Simulation summary

At the HISS level, Al1 Nb3 Ru4 (110) in P4/mmm (6.5 Å film) (remark: doubtful: it includes the strain energy of another functional's geometry) shows a surface energy of 2.57 J/m².
According to r2SCAN, the (100) surface of RuPtAl2 in P4/mmm has a surface energy of 2.16 J/m².
According to r2SCAN, B2 Nb3 (111) in P4/mbm has a surface energy of 3.17 J/m².
According to r2SCAN, Al1 Ni1 Rh1 Y2 (100) in Imm2 (6.2 Å film) has a surface energy of 1.46 J/m².
According to r2SCAN, O6 Rh2 W1 (110) in P4_2/mnm (top layer O (out of 3 O), then 2 O (out of 3 O) and Rh4W2O6) has a surface energy of 1.38 J/m².
According to r2SCAN, Ag1 Al1 S4 Zn2 (110) in I-42m has a surface energy of 0.55 J/m².
At the r2SCAN level, Al3 Er1 Ge3 (0001) in R-3 shows a surface energy of 0.93 J/m².
According to TM, the (0001) surface of MnFe3 in P63/mmc (3.9 Å film) (remark: doubtful: it includes the strain energy of another functional's geometry) has a surface energy of 2.32 J/m².
At the r2SCAN level, Nb1 W3 (210) in Pm-3n shows a surface energy of 3.11 J/m².
According to r2SCAN, CuPt-ordered Ga0.5Al0.5As (10-11) (remark: may be polar) has a surface energy of 1.00 J/m².
At the r2SCAN level, the (0001) surface of calcium cyanate (CaC2O2N2) in R3c shows a surface energy of 0.32 J/m².
At the r2SCAN level, the (331) surface of Rb2B12H12 in Fm-3 (ending in H (out of BH) over H (out of BH2), BH (out of B2H), H (out of BH), B (out of BH), B (out of B2H), B, RbH, BH (out of BH2), BH, B (out of BH) and BH2) shows a surface energy of 0.11 J/m².
At the r²SCAN+rVV10 level, La2 Th3 (10-14) in R-3m shows a surface energy of 1.16 J/m².
According to MACE-MPA-0 (machine-learned potential), the (001) surface of MnGa12 in Im-3 (7.5 Å film) has a surface energy of 0.54 J/m².
According to r2SCAN, Co1 K1 O2 (213) in I-42d has a surface energy of 0.61 J/m².
At the r2SCAN level, Ag1 Ba3 Cd1 F3 S3 (103) in Pmmn shows a surface energy of 0.65 J/m².